CuAgCdSiTe4 in I-4
functional: PBEsol
unit cell volume: 461.0 Å³
number of formula units Z: 2

Ga2AlP2As in Cm
functional: GFN1-xTB (tight binding)
unit cell volume: 537.3 Å³
number of formula units Z: 4

ScTiGe in P4/nmm
functional: PBEsol
volume of the conventional unit cell: 107.9 Å³
number of formula units Z: 2

NaTl2SbBr6 in P21/c
functional: r2SCAN+rVV10
unit cell volume: 640.4 Å³
number of atoms in the cell: 20

Ag3InSe2 in R32
functional: PBEsol
unit cell volume (hexagonal axes, 18 atoms): 381.0 Å³
volume per atom: 21.17 Å³

Mn2Au8Zn in C2/m
functional: r2SCAN
volume of the unit cell: 370.3 Å³
number of formula units Z: 2

TiAg4 in I4/m
functional: r2SCAN
conventional cell volume: 168.3 Å³
number of formula units Z: 2

VGeSn in Fdd2
functional: SevenNet-l3i5 (machine-learned potential)
unit cell volume: 428.0 Å³
number of formula units Z: 8

Mn5Ni in P63/mmc
functional: MACE-MPA-0 (machine-learned potential)
cell volume: 143.5 Å³
number of atoms in the cell: 12
volume per atom: 11.96 Å³

TaWMoC3 in P3m1
functional: MACE-MPA-0 (machine-learned potential)
cell volume (Z = 1): 64.36 Å³

HgBe4Te5 in I-4
functional: HSE06
volume of the unit cell (20 atoms): 488.4 Å³
volume per atom: 24.42 Å³

Ac8Ru4O19 in P-4
functional: r2SCAN
cell volume V (31 atoms): 507.2 Å³
volume per atom: 16.36 Å³

K2SeS2 in Cmc21
functional: PBEsol
conventional cell volume: 530.6 Å³
number of atoms in the cell: 20

MnCoB3 in Cmcm
functional: r2SCAN
conventional cell volume (Z = 4): 154.0 Å³

Cs2PdSe8 in I41/acd
functional: HSEsol
unit-cell volume: 2885 Å³
number of atoms in the cell: 88

Cs2AgCuO2 in Imm2
functional: r2SCAN
unit cell volume: 619.0 Å³
number of formula units Z: 4
volume per atom: 25.79 Å³

Ag3Cu3Sn2 in R3m
functional: PET-OMat-S (machine-learned potential)
unit cell volume (hexagonal axes, Z = 3): 412.0 Å³

L12 MnPd3 in Pm-3m
functional: SevenNet-0 (machine-learned potential)
conventional cell volume: 60.88 Å³
number of atoms in the cell: 4

ordered HgSe0.5Te0.5 in R3m
functional: Stillinger-Weber (force field)
cell volume V (hexagonal axes): 370.1 Å³
number of atoms in the cell: 12
volume per atom: 30.84 Å³

CsNa4 in Immm
functional: LDA
unit-cell volume: 444.1 Å³
number of formula units Z: 2

sulfur in P3221
functional: r2SCAN+D3(BJ)-ATM+SOC
unit-cell volume (3 atoms): 75.86 Å³

CdZn5SeTe5 in P3m1
functional: PBEsol
unit cell volume (12 atoms): 335.3 Å³

YCo2P2 in P4/nmm
functional: r2SCAN
conventional cell volume: 137.4 Å³
number of formula units Z: 2

HfTiRuNi in P4mm
functional: TM
conventional cell volume (Z = 1): 59.84 Å³

thulium orthoferrite in Pnma
functional: HSEsol
unit cell volume (Z = 4): 212.6 Å³

La3Bi2Te3 in P63/mcm
functional: r2SCAN+rVV10
volume of the unit cell: 528.6 Å³
number of atoms in the cell: 16

DyRu2B in Pnma
functional: r2SCAN
cell volume V (16 atoms): 237.6 Å³
volume per atom: 14.85 Å³

CaGa2As2O7 in R32
functional: PBEsol
volume of the unit cell (hexagonal axes): 547.5 Å³
number of formula units Z: 3

rock-salt PbSe in Fm-3m
functional: LDA
volume of the unit cell: 220.0 Å³
number of formula units Z: 4
volume per atom: 27.50 Å³

tin monoxide in Pmn21
functional: PBE+D3(BJ)
conventional cell volume: 74.15 Å³
number of formula units Z: 2

Ba5Sn3 in I4/mcm
functional: r2SCAN
volume of the unit cell: 1413 Å³
number of formula units Z: 4

BiSbSTe2 in R3m
functional: r2SCAN+rVV10
unit cell volume (hexagonal axes, 15 atoms): 463.8 Å³
volume per atom: 30.92 Å³